r²SCAN gives AgO$_{6}$UV [P2$_{1}$/c, no. 14] a rigidity modulus of 21.2 GPa, an elastic modulus of 54.7 GPa, a Poisson's ratio σ of 0.29, a density of 6.23 g/cm³, an inverse volume compressibility of 18.9 GPa and a universal elastic anisotropy (A$_{U}$) of 7.8.
r²SCAN gives K$_{2}$U$_{2}$O$_{7}$ (potassium diuranate) [P2$_{1}$/c, no. 14] a rigidity modulus of 36.5 GPa, an elastic modulus of 92.2 GPa, a Poisson's ratio σ of 0.26, a density of 6.00 g/cm³, an inverse volume compressibility of 56.3 GPa and a universal elastic anisotropy (A$_{U}$) of 1.1.